Calculations on Ba₂ZnAsN in P2₁/m with r²SCAN+rVV10 yield an electron effective mass of 0.75 m0. With r²SCAN+D3(BJ), we obtain for an isolated sheet of LaH₂I in P-3m1 (1 layer) an electron effective mass of 1.38 m0. With mBEEF, we obtain for Ba₂Ca₂SbTe₂Cl in I4/mmm (remark: doubtful) an electron effective mass of 0.44 m0. Calculations on CsPHSe₃ in C2/m with r²SCAN+rVV10 yield an electron effective mass of 0.46 m0. With r²SCAN+rVV10, we obtain for C₈H₁₂ClNO₂ in Cc an electron effective mass of 5.90 m0. Calculations on TiMoTe3F in P3m1 with r²SCAN+rVV10 yield an electron effective mass of 1.40 m0. Calculations on Er₂(SO₄)₃ in Pbcn with r²SCAN yield an electron effective mass of 0.70 m0. With rVV10, we obtain for C₂H₁₈CdN₂O₁₂S₂ in P-1 (at 1 GPa) (remark: doubtful: the cell isn't fully relaxed) an electron effective mass of 0.81 m0. With r²SCAN, we obtain for Ba₄CuO₅ in I4/m (remark: doubtful) an electron effective mass of 2.17 m0. With r²SCAN+rVV10, we obtain for C₈H₁₂BClN₄Se₂Zn in P-1 an electron effective mass of 2.10 m0. With HSE06, we obtain for PbCd₂SeTe₂ in P3m1 (at 1 GPa) an electron effective mass of 0.69 m0. Calculations on Pb₂ZrO₂Se₂ in I4/mmm with HSE06 yield an electron effective mass of 0.30 m0. With r²SCAN, we obtain for Sn₅O(PO₄)₆ in R-3 an electron effective mass of 1.10 m0. With r²SCAN+rVV10, we obtain for KCaInCl6 in P-31c an electron effective mass of 1.10 m0. Calculations on Ta₂Rh₂InSb in I-42d with r²SCAN yield an electron effective mass of 0.39 m0. Calculations on CsKCdPb in Ama2 with TASK yield an electron effective mass of 0.59 m0. With PBEsol, we obtain for Pb₂Mg₂SnSe₅ in R3m (remark: doubtful: the gap is so narrow that the bands may be inverted) an electron effective mass of 0.24 m0. With r²SCAN, we obtain for Sr₃O₂(AsO₄) in Cmc2₁ an electron effective mass of 5.80 m0. Calculations on VCl3·6H2O in P21/c with r²SCAN+U+rVV10 yield an electron effective mass of 40.00 m0. With r²SCAN+rVV10, we obtain for Cs2LaUSe4 in P2/m an electron effective mass of 0.47 m0. Calculations on CaGeIn₄O₈ in R3m with PBEsol yield an electron effective mass of 1.56 m0. With r²SCAN+rVV10, we obtain for CdSe in Pm-3n an electron effective mass of 0.13 m0. Experiment gives CdSe (phase not stated) an electron mass of 0.13 m_e (4 K). Calculations on GaAl₇Sb₄As₄ in Pmm2 with PBEsol yield an electron effective mass of 0.10 m0. Calculations on CsBe₂Cl₅ in C2 with r²SCAN+rVV10 yield an electron effective mass of 0.55 m0. Calculations on SrO₂ in C2/c with vdW-DF-cx (remark: doubtful: the differences between the cells may be largely numerical noise or rounding) yield an electron effective mass of 1.19 m0. With r²SCAN, we obtain for SnAl₂O₄ in Cmcm an electron effective mass of 0.54 m0. Calculations on RaSe2 in C2/c with r²SCAN+rVV10 yield an electron effective mass of 0.32 m0. Calculations on Hf₂GeN₄ in I-42d with r²SCAN+D3(BJ) yield an electron effective mass of 0.53 m0. Calculations on C16H20CaO12P2 in P-1 with r²SCAN+rVV10 yield an electron effective mass of 1.90 m0. Calculations on KPF6 in Fm-3m with r²SCAN yield an electron effective mass of 0.68 m0. Calculations on CsN₃ in R-3m with mBJ yield an electron effective mass of 0.98 m0. Calculations on Mg₄CdHgSe₆ in P1 with BLYP+D3 yield an electron effective mass of 0.17 m0.